| compound | symmetry | method | result |
|---|---|---|---|
| InGaAlP3 | P3m1 | r²SCAN | conventional cell volume (Z = 1) 132.8 Å³ |
| CsLiTl2Br8 | R32 | r2SCAN+rVV10 | volume of the conventional unit cell (hexagonal axes) 1221 Å³; number of atoms in the cell 36 |
| ZnGaON | P3m1 | r²SCAN | cell volume V (Z = 8) 374.4 Å³ |
| WSiC₂ | #6 | GGA-PBE | unit cell volume (Z = 5) 235.9 Å³ |
| Cd3HgZn6S10 | Pm | GGA-PBEsol | conventional cell volume (20 atoms) 428.5 Å³ |
| ReMnB | Pnma | r²SCAN | cell volume V 125.3 Å³; number of formula units Z 4 |
| KCuHgS₂ | #11 | r²SCAN | volume of the unit cell 273.4 Å³; number of formula units Z 2 |
| Cs₃MnBr₅ | #140 | r²SCAN | cell volume 1451 Å³; number of formula units Z 4; volume per atom 40.31 Å³ |